First-principles data

1. YMn3Al3GaO12 (space group #148), spins 120° order: DFT-r2SCAN maximum spin magnetic moment on a single atom 3.277 Bohr magnetons, E − E(FM start) -14.79 meV per Mn atom
2. alpha-Si3N4 (space group P31c), B on N's site, site 2a at 0 0 0.29: r2SCAN with HSE06 band edges ε(2+/+) − Ev 0.11 eV, Ec − ε(2+/+) 6.02 eV, ε(+/0) − Ev 0.74 eV, Ec − ε(+/0) 5.40 eV, ε(0/-) − Ev 3.91 eV, Ec − ε(0/-) 2.22 eV
3. Ag2Zn3Al3 (space group #12): DFT-r2SCAN interband part of Im ε(ω) at a photon energy of 0.5 eV 110, interband part of Im ε(ω) at a photon energy of 0.75 eV 71, interband part of Im ε(ω) at a photon energy of 1 eV 50, interband part of Im ε(ω) at a photon energy of 1.25 eV 39, interband part of Im ε(ω) at a photon energy of 1.5 eV 35, interband part of Im ε(ω) at a photon energy of 2 eV 29
4. vanadium(II) phosphate (space group #14): r2SCAN+U total magnetic moment per atom 0.00 μ_B/atom